Simulation summary

compound & space group & method & isochoric heat capacity (50 K) [J/(mol K)] & isochoric heat capacity (100 K) [J/(mol K)] & isochoric heat capacity (200 K) [J/(mol K)] & isochoric heat capacity (298 K) [J/(mol K)] & isochoric heat capacity (600 K) [J/(mol K)] & isochoric heat capacity (1000 K) [J/(mol K)] & expt. \\
\hline
åkermanite-type Ba$_2$CoGe$_2$O$_7$ & - & r2SCAN+U & 58 & 122 & 196 & 234 & 278 & 292 & - \\
orthorhombic strontium scandate (SrSc$_2$O$_4$) & Pnma & DFT (r2SCAN) & 13.3 & 50.4 & 110.6 & 139.3 & 164.5 & 170.8 & - \\
monoclinic vanadium tetrafluoride (VF$_4$) & P2$_1$/c & r2SCAN+U+rVV10 & 19.5 & 48.0 & 81.5 & 98.5 & 116.5 & 121.5 & heat capacity = 107.04 J/(mol K) (298 K) \\
monoclinic Ba$_2$CuAsO & P2$_1$/m & r2SCAN+rVV10 & 50.0 & 88.5 & 112.0 & 118.5 & 123.0 & 124.0 & - \\